Calculated properties

crystal & symmetry & case & method & total magnetic moment change ΔM upon vacancy formation [μB] \\
\hline
cubic Ag4Ru4O13 & F-43m & neutral oxygen-site vacancy (V(O)) & r2SCAN & 2.01 \\
orthorhombic La2IrGe3 & Fmmm & neutral lanthanum-site vacancy (V(La)) & r²SCAN+rVV10 & 0.00 \\
monoclinic Y4AlO6(AsO4) & Cc & neutral oxygen-site vacancy (V(O)) & r2SCAN & 0.00 \\
orthorhombic KIr2O4 & Pmmn & neutral oxygen-site vacancy (V(O)) & r2SCAN & -1.85 \\
rhombohedral V3N2 & R-3c & neutral nitrogen-site vacancy (v(N)) & r2SCAN & 0.00 \\
orthorhombic CaAu10Zn2 & Fmmm & neutral zinc-site vacancy (V(Zn)) & r2SCAN & 0.00 \\
tetragonal Ti2W7N10 & P4/mmm & neutral nitrogen-site vacancy (V(N)) & r2SCAN & 0.00 \\
monoclinic Sc5SbTe5 & C2/m & neutral tellurium-site vacancy (V(Te)) & r²SCAN+rVV10 & 0.00 \\